Q: What does DFT-r2SCAN give for CaS (calcium sulfide) (R3m, #160)?
A: The unit cell volume (hexagonal axes) is 281.7 Å³ and the number of atoms in the cell is 12.

Q: What does r²SCAN+U give for NaVMoO6 (Cm)?
A: The unit cell volume is 231.5 Å³ and the number of formula units Z is 2.

Q: What does DFT-HSE06 give for Ra2Pb (Pnma, #62)?
A: The unit cell volume (Z = 4) is 602.6 Å³.

Task: estimate the DFT-r2SCAN result for Yb2Zn17 (R-3m, #166).
Answer: unit cell volume (hexagonal axes) 886.4 Å³, number of atoms in the cell 57 and volume per atom 15.55 Å³

Task: estimate the DFT (LDA) result for AuAg (R-3m, #166).
Answer: unit cell volume (hexagonal axes) 98.68 Å³ and number of formula units Z 3

Task: estimate the DFT-r2SCAN result for trirutile iron tellurate.
Answer: unit cell volume (18 atoms) 193.5 Å³

Q: What does rigid-ion Morse (force field) give for Zn6SnO8 (Fm-3m)?
A: The unit cell volume (60 atoms) is 610.6 Å³ and the volume per atom is 10.18 Å³.

Q: What does r²SCAN+rVV10 give for TlBi(PO4)2 (I-4, #82)?
A: The unit cell volume is 269.5 Å³, the number of formula units Z is 2 and the volume per atom is 11.23 Å³.

Task: estimate the DFT-r2SCAN result for Mg3Zn2CdSe3Te3 (Cm, #8).
Answer: unit cell volume (24 atoms) 685.6 Å³

Q: What does MACE-MPA-0 (machine-learned potential) give for BaSrScTaO6 (F-43m)?
A: The unit cell volume is 561.4 Å³ and the number of formula units Z is 4.

Q: What does DFT-PBEsol give for HfTi2RuO8 (Pm, #6) (remark: doubtful)?
A: The unit cell volume is 130.9 Å³, the number of formula units Z is 1 and the volume per atom is 10.91 Å³.

Q: What does PET-OMat-S (machine-learned potential) give for In2AlAsSb2 (Cm, #8)?
A: The unit cell volume (12 atoms) is 380.7 Å³.

Task: estimate the rev-vdW-DF2 result for Ga2PBr (P3m1).
Answer: unit cell volume (16 atoms) 450.0 Å³

Q: What does DFT (LDA) give for GaAl3P3Sb (Pmm2, #25)?
A: The unit cell volume is 174.5 Å³, the number of atoms in the cell is 8 and the volume per atom is 21.81 Å³.

Q: What does DFT-r2SCAN give for Sc4SiGeO10 (I-4m2, #119)?
A: The unit cell volume (32 atoms) is 411.7 Å³ and the volume per atom is 12.87 Å³.

Q: What does DFT-r2SCAN give for cubic titanium disulfide?
A: The unit cell volume (Z = 16) is 944.6 Å³ and the volume per atom is 19.68 Å³.